DFT results

Within r2SCAN, CsKPdH$_{2}$ (cesium potassium palladium hydride) (space group I4mm, tetragonal) is found to have an electrons per atom (filled shells, Cs 5p) of 6.0, a band centre from the valence band top (filled shells, Cs 5p) of -9.18 eV, an electrons per atom (filled shells, K 3p) of 6.0, a band centre from the valence band top (filled shells, K 3p) of -14.71 eV, an electrons per atom (filled shells, Pd 4d) of 9.6 and a band centre from the valence band top (filled shells, Pd 4d) of -1.10 eV.